Computed values

CeYSe3 (Cmcm) | r2SCAN+rVV10 | atomisation energy per atom 5.57 eV per atom | calculated density 5.74 g/cm^3
titanium platinum germanide Ti2Pt9Ge (P4/mmm, no. 123) | DFT (r2SCAN) | small-sphere absorption in water over the 400–700 nm range 6.7 μm²/μm³ | small-sphere absorption in water over the 700–1350 nm range 2.8 μm²/μm³
sodium gallium sulfide Na3GaS3 (P21/c, no. 14), temperature: 300 K | DFT (r2SCAN) | phonon frequency at 50% of cumulative κ_lat (grain size 100 nm) 37 1/cm | phonon frequency at 90% of cumulative κ_lat (grain size 100 nm) 171 1/cm
Sc2CBi (P63/mmc, no. 194) | DFT (r2SCAN) (remark: metallic, and in good metals electrons carry most of the heat) | K/G 1.78 | longitudinal sound velocity v_L 4.97 km/s | sound velocity v_T (shear mode) 2.82 km/s | average elastic wave velocity v_m 3.13 km/s | Θ_D 351 K | theoretical minimum κ_L 0.83 W m-1 K-1
Ti4GeN3 (P63/mmc, no. 194) | DFT (r2SCAN) | hyperbolic window width 0.00 eV | average interband contribution to Im(ε) in the 800–2500 nm range 44
PNO (Cc, no. 9), under biaxial strain of +3% in the (001) plane, other dimensions fixed | HSE06+BSE | lowest direct exciton binding energy 1.487 eV | energy of the first bright exciton 5.812 eV | RI at 589 nm (incl. excitons) 1.836
potassium lithium rhodium oxide K4LiRh3O8 (R-3m, no. 166) | DFT (r2SCAN) | potassium 3p occupation number per atom 5.9 | band center ε_3p − E_VBM of occupied K states -14.01 eV | rhodium 4d occupation number per atom 7.1 | band center ε_4d − E_VBM of occupied Rh states -3.07 eV | oxygen 2p occupation number per atom 5.0 | band center ε_2p − E_VBM of occupied O states -3.72 eV
Ni6ZnSb (Fm-3m) | DFT (r2SCAN) | max. atomic moment 0.25 μ_B | magnetization 0.15 T | magnitude of the spin polarisation P at the Fermi energy 44 % | E(lowest non-FM order) − E(FM) 10 meV per magnetic atom
NaSrHfNbO6 (F-43m, no. 216) | DFT-LDA (remark: doubtful: it includes the strain energy of another functional's geometry) | ΔE_f -3.28 eV per atom
YTaN (R-3m) | DFT (r2SCAN) | calculated density 9.60 g/cm^3 | decomposition energy ΔE_d (compound minus competing phases) 303 meV/atom | atomisation energy per atom 6.63 eV per atom | electronic density of states at the Fermi level N(E_F) 0.36 per eV per atom
Sr3LaMn4O10 (Pm) | r2SCAN+U | magnetization 0.010 T | Fermi-level spin polarization -6 %
intermetallic HfPdCuSn (F-43m, no. 216) | DFT (r2SCAN) | lowest zone-center optical phonon frequency (negative if imaginary) 110.6 1/cm